DFT results

Calculations on orthorhombic Rh3IrAl4 (Pmmm) with r2SCAN yield a distance to the convex hull of 1 meV/atom, a cohesive energy E_c of 5.86 eV per atom, a DOS at the Fermi level of 0.24 per eV per atom, a γ_bare of 4.56 mJ/(mol K²), a D_calc of 9.53 g/cm³ and a DFT+SOC formation energy of -1.126 eV per atom.

With PBEsol+DMFT, we obtain for TiW3 (Cmcm) an electronic specific heat coefficient C_el/T of 9.380 mJ/(mol K²).

With PBEsol+DMFT, we obtain for hexagonal CaRh3Sn2 (P6mm) an electronic specific heat coefficient C_el/T of 5.610 mJ/(mol K²).

Calculations on Fe2RhPd (P4/mmm) with r2SCAN yield a distance to the convex hull of 63 meV/atom, a cohesive energy E_c of 4.85 eV per atom, a DOS at the Fermi level of 0.52 per eV per atom, a γ_bare of 4.92 mJ/(mol K²) and a D_calc of 9.74 g/cm³.